DFT results

r2SCAN run on Pa-Tc-Ga compound Pa₃Tc₃Ga₈ [No. 71] finished: ρ_calc = 10.12 g/cc, E_hull (compound itself excluded from the hull) = 33 meV/atom, cohesive energy = 4.76 eV atom⁻¹, density of states at the Fermi level = 0.50 per eV per atom
r2SCAN run on lithium hafnium molybdenum nitride (Li₁₀Hf₂MoN₈) [No. 11] finished: ρ_calc = 5.10 g/cc, E_hull (compound itself excluded from the hull) = 36 meV/atom, cohesive energy = 4.51 eV atom⁻¹
r2SCAN run on CsWSbO₆ [No. 74] finished: ρ_calc = 6.48 g/cc, E_hull (compound itself excluded from the hull) = 6 meV/atom, cohesive energy = 5.24 eV atom⁻¹
PBE run on U-Ir-Sn compound UIrSn₂ [No. 12] finished: ρ_calc = 11.75 g/cc, E_hull (compound itself excluded from the hull) = 143 meV/atom, cohesive energy = 5.19 eV atom⁻¹
r2SCAN+U run on cesium cobalt iron oxide (CsCoFeO₄) [No. 159] finished: ρ_calc = 4.05 g/cc, E_hull (compound itself excluded from the hull) = 42 meV/atom
r2SCAN run on manganese iron phosphide (MnFeP₂) [No. 11] finished: ρ_calc = 6.06 g/cc, cohesive energy = 4.15 eV atom⁻¹, density of states at the Fermi level = 0.303 per eV per atom
r2SCAN run on Mn-Co-Pt-Al compound MnCoPtAl [No. 129] finished: ρ_calc = 10.68 g/cc, E_hull (compound itself excluded from the hull) = 26 meV/atom, cohesive energy = 4.99 eV atom⁻¹, density of states at the Fermi level = 0.23 per eV per atom
r2SCAN run on scandium gold silicide (ScAuSi) [No. 187] finished: ρ_calc = 8.46 g/cc, cohesive energy = 4.84 eV atom⁻¹, density of states at the Fermi level = 0.12 per eV per atom
r2SCAN+rVV10 run on actinium gold antimonide (AcAuSb₂) [No. 129] finished: ρ_calc = 9.89 g/cc, E_hull (compound itself excluded from the hull) = 55 meV/atom, cohesive energy = 4.12 eV atom⁻¹, density of states at the Fermi level = 0.25 per eV per atom
PBE run on W2OsB [Pnma] finished: ρ_calc = 18.04 g/cc, E_hull (compound itself excluded from the hull) = 88 meV/atom, cohesive energy = 7.99 eV atom⁻¹, density of states at the Fermi level = 0.57 per eV per atom
r2SCAN+rVV10 run on ruthenium titanium antimonide (Ru₂TiSb) [No. 139] finished: ρ_calc = 10.07 g/cc, cohesive energy = 5.76 eV atom⁻¹, density of states at the Fermi level = 0.41 per eV per atom
r2SCAN run on BaBiO₂Cl [No. 63] finished: ρ_calc = 6.22 g/cc, E_hull (compound itself excluded from the hull) = -58 meV/atom, cohesive energy = 4.50 eV atom⁻¹
r2SCAN run on CaVHO2 [C2/c] finished: ρ_calc = 3.92 g/cc, E_hull (compound itself excluded from the hull) = -18 meV/atom, cohesive energy = 5.22 eV atom⁻¹
r2SCAN run on In₃BN₄ [No. 166] finished: ρ_calc = 7.829 g/cc, avg. NN distance rNN = 2.186 Å, cell parameter a = 3.128 Å, cell length c = 30.89 Å, mean distance d_avg of the 6 nearest atoms from the B site = 2.037 Å
r2SCAN+rVV10 run on skutterudite rhodium triarsenide finished: ρ_calc = 7.15 g/cc, E_hull (compound itself excluded from the hull) = -61 meV/atom, cohesive energy = 4.25 eV atom⁻¹; vs expt.: density 7.21 g/cm³ (skutterudite, 298 K, X-ray density)
r2SCAN run on Mn3Fe2O8 [C2/m] finished: ρ_calc = 4.56 g/cc, E_hull (compound itself excluded from the hull) = 18 meV/atom, cohesive energy = 5.11 eV atom⁻¹
r2SCAN+rVV10 run on cesium nickel iodide (Cs₂NiI₆) [No. 164] finished: ρ_calc = 5.08 g/cc, E_hull (compound itself excluded from the hull) = 113 meV/atom, cohesive energy = 2.51 eV atom⁻¹
r2SCAN+rVV10 run on MnH₃AsO₆ [No. 173] finished: ρ_calc = 3.98 g/cc, E_hull (compound itself excluded from the hull) = 19 meV/atom, cohesive energy = 4.18 eV atom⁻¹
r2SCAN run on thorium platinum boride (ThPt₃B) [No. 99] finished: ρ_calc = 16.50 g/cc, cohesive energy = 6.83 eV atom⁻¹, density of states at the Fermi level = 0.51 per eV per atom
r2SCAN run on iron niobium molybdenum oxide (FeNbMoO₇) [No. 173] finished: ρ_calc = 3.03 g/cc, cohesive energy = 5.88 eV atom⁻¹
r2SCAN+rVV10 run on barium iridium nitride (BaIrN) [No. 194] finished: ρ_calc = 7.38 g/cc, cohesive energy = 5.53 eV atom⁻¹, density of states at the Fermi level = 0.108 per eV per atom
r2SCAN run on Ba2ScPaO6 [Fm-3m] finished: ρ_calc = 6.85 g/cc, cohesive energy = 6.80 eV atom⁻¹
r2SCAN run on CoNS [No. 29] finished: ρ_calc = 5.80 g/cc, cohesive energy = 4.31 eV atom⁻¹
r2SCAN run on U₂O₃(AsO₄)₂ [No. 139], NSP calculation finished: ρ_calc = 4.41 g/cc, cohesive energy = 5.51 eV atom⁻¹
r2SCAN run on lithium iron sulfide (LiFeS₂) [No. 146] finished: ρ_calc = 2.18 g/cc, cohesive energy = 3.89 eV atom⁻¹
r2SCAN run on calcium yttrium telluride (CaY₂Te₄) [No. 227] finished: ρ_calc = 4.49 g/cc, E_hull (compound itself excluded from the hull) = 75 meV/atom, cohesive energy = 4.46 eV atom⁻¹
r2SCAN run on Sr₂CuO₂Br [No. 166] finished: ρ_calc = 4.36 g/cc, E_hull (compound itself excluded from the hull) = -5 meV/atom, cohesive energy = 4.70 eV atom⁻¹
r2SCAN run on ReMn2Ir3 [P4/mmm] finished: ρ_calc = 17.40 g/cc, cohesive energy = 6.20 eV atom⁻¹, density of states at the Fermi level = 0.602 per eV per atom
r2SCAN+rVV10 run on In₃GaSb₂Se₄ [No. 160] finished: ρ_calc = 5.43 g/cc, cohesive energy = 3.23 eV atom⁻¹
r2SCAN run on Ba2CuHgO4 [P4/mmm] finished: ρ_calc = 6.88 g/cc, E_hull (compound itself excluded from the hull) = -6 meV/atom, cohesive energy = 4.30 eV atom⁻¹
r2SCAN+U run on lithium aluminum hexafluoride [No. 162] finished: ρ_calc = 2.86 g/cc
r2SCAN run on La-Ni-Al compound LaNi₂Al₂ [No. 139] finished: ρ_calc = 5.72 g/cc, cohesive energy = 4.56 eV atom⁻¹, density of states at the Fermi level = 0.88 per eV per atom